| Crystal | Space group | Case | Functional | Remark | Defect formation energy [eV] |
|---|---|---|---|---|---|
| ordered Ga0.125Al0.875N | Amm2, no. 38 | neutral Ga vacancy, 64-atom cell, μi = μi(pure element) | vdW-DF | doubtful: it includes the strain energy of another functional's geometry | 4.8 |